Calculations on K<sub>3</sub>BC<sub>2</sub>N<sub>2</sub> (#8) with DFT-r2SCAN yield a volume of the unit cell of 336.0 Å³ and a number of formula units Z of 2.
With DFT-r2SCAN, we obtain for Ti<sub>4</sub>C (#65) a cell volume of 151.2 Å³, a number of formula units Z of 2 and a volume per atom of 15.12 Å³.
With DFT-r2SCAN, we obtain for FeNiPt (P3112) a cell volume V of 115.4 Å³ and a number of formula units Z of 3.
With DFT-PBEsol, we obtain for ordered CdS<sub>0.5</sub>Te<sub>0.5</sub> (#156) a unit cell volume of 116.1 Å³ and a number of atoms in the cell of 4.
Calculations on Co2N (Pbcn) with DFT-PBEsol yield a volume of the conventional unit cell (12 atoms) of 105.1 Å³ and a volume per atom of 8.755 Å³.
With PET-OMAD-S (machine-learned potential), we obtain for RhZnSi<sub>2</sub> (#129) a cell volume (8 atoms) of 114.3 Å³ and a volume per atom of 14.28 Å³.
Calculations on InYN<sub>2</sub> (#141) with PET-OMAD-S (machine-learned potential) yield a volume of the conventional unit cell of 216.0 Å³ and a number of formula units Z of 4.
With DFT-r2SCAN, we obtain for Sn<sub>2</sub>PbPdBa (#107) a cell volume of 282.3 Å³ and a number of formula units Z of 2.
With DFT-r2SCAN, we obtain for Co<sub>4</sub>P<sub>4</sub>SeS<sub>3</sub> (#146) a volume of the unit cell (hexagonal axes) of 486.2 Å³, a number of formula units Z of 3 and a volume per atom of 13.51 Å³.
With optB88-vdW, we obtain for MgGePb<sub>2</sub>N<sub>4</sub> (#42) a volume of the conventional unit cell (Z = 4) of 531.2 Å³.
With MACE-MPA-0+D3(BJ) (machine-learned potential), we obtain for GaIn<sub>3</sub>As<sub>4</sub> (#38) a cell volume of 437.1 Å³ and a number of formula units Z of 2.
Calculations on α-cristobalite SiO<sub>2</sub> with DFT-r2SCAN yield a cell volume V of 172.1 Å³ and a number of formula units Z of 4.
Calculations on WSnSeTe<sub>3</sub> (#156) with rev-vdW-DF2 yield a cell volume (6 atoms) of 163.5 Å³.
Calculations on Yb<sub>3</sub>K<sub>2</sub>RbS<sub>6</sub> (#12) with SevenNet-l3i5 (machine-learned potential) yield a unit cell volume of 669.3 Å³ and a number of formula units Z of 2.
With PBE+D3(BJ), we obtain for Al<sub>3</sub>B<sub>3</sub>N<sub>4</sub>As<sub>2</sub> (#38) a unit cell volume of 326.1 Å³ and a number of formula units Z of 2.
With DFT-r2SCAN, we obtain for Zn<sub>12</sub>Mg (#139) a unit-cell volume (Z = 2) of 389.7 Å³.